crystal, space group, functional, result
Zr6Co2N, P21/c, "r2SCAN, harmonic", top of the phonon spectrum by r2SCAN 501 cm⁻¹; lowest phonon among the waves that double the cell (negative if imaginary) by r2SCAN 49 cm⁻¹; ratio of the lowest phonon gap's upper edge to its lower (1 if there is no gap) by r2SCAN 1.76; harmonic heat capacity per volume at 298 K by r2SCAN 2.109 MJ/(m³·K)
Dy2Si2O7, P-1, "r2SCAN, harmonic", top of the phonon spectrum by r2SCAN 1085 cm⁻¹; lowest phonon among the waves that double the cell (negative if imaginary) by r2SCAN 16 cm⁻¹; ratio of the lowest phonon gap's upper edge to its lower (1 if there is no gap) by r2SCAN 1.12
antiperovskite Mn3ZnN, -, "r2SCAN, harmonic", top of the phonon spectrum by r2SCAN 685 cm⁻¹; lowest phonon among the waves that double the cell (negative if imaginary) by r2SCAN 69 cm⁻¹; ratio of the lowest phonon gap's upper edge to its lower (1 if there is no gap) by r2SCAN 1.23; harmonic heat capacity per volume at 298 K by r2SCAN 2.884 MJ/(m³·K)
LiNi4Zn8, I4/mmm, "r2SCAN, harmonic", top of the phonon spectrum by r2SCAN 324 cm⁻¹; lowest phonon among the waves that double the cell (negative if imaginary) by r2SCAN 53 cm⁻¹; ratio of the lowest phonon gap's upper edge to its lower (1 if there is no gap) by r2SCAN 1; harmonic heat capacity per volume at 298 K by r2SCAN 2.895 MJ/(m³·K)